When W$_{2}$Mo$_{3}$N$_{5}$ in #187 is calculated with r²SCAN, the cell volume (10 atoms) is 101.9 Å³. We ran r²SCAN on TaNbPt in #129 and found that its cell volume V is 103.1 Å³ and its number of formula units Z is 2. When Ga$_{4}$AsSb$_{3}$ in #121 is calculated with CAM-B3LYP, the unit cell volume is 434.6 Å³ and the number of formula units Z is 2. When Mg$_{2}$Ir$_{5}$Si$_{3}$ in #36 is calculated with r²SCAN, the unit cell volume (Z = 4) is 576.8 Å³ and the volume per atom is 14.42 Å³. We ran GGA-PBEsol on Be$_{2}$SnZn$_{2}$Te$_{5}$ in #44 and found that its volume of the conventional unit cell is 545.6 Å³ and its number of atoms in the cell is 20. We ran r²SCAN on HfWO4 in Cmmm and found that its unit cell volume (12 atoms) is 143.4 Å³. We ran r²SCAN on YSc2RhAl3Si2 in Amm2 and found that its unit cell volume is 319.3 Å³, its number of formula units Z is 2 and its volume per atom is 17.74 Å³. When MgCdPt$_{2}$In$_{2}$ in #115 is calculated with GGA-PBEsol, the conventional cell volume (6 atoms) is 126.3 Å³. When NaNi2MnO6 in R3 is calculated with r²SCAN+U, the unit cell volume (hexagonal axes) is 290.4 Å³ and the number of atoms in the cell is 30. When LaCu2 in P6/mmm is calculated with GGA-PBEsol, the cell volume V (Z = 1) is 58.37 Å³. We ran BEEF-vdW on La2PoTe in P4/mmm and found that its cell volume is 144.2 Å³ and its number of atoms in the cell is 4. We ran GGA-PBEsol on Rb$_{2}$Cu$_{3}$S$_{4}$ in #69 and found that its unit cell volume (Z = 4) is 835.3 Å³.